Simulation summary

- MoMgEu2O6 (space group C2/m): DFT-HSE06 calculated band gap 0.1 eV
- CdZn7S4Se4 (space group P3m1): DFT-r2SCAN density 4.828 g/cm³, mean distance to the nearest neighbour 2.389 Å, lattice constant a 3.937 Å, lattice constant c 25.99 Å, mean distance from the Cd site to its 4 nearest neighbours 2.564 Å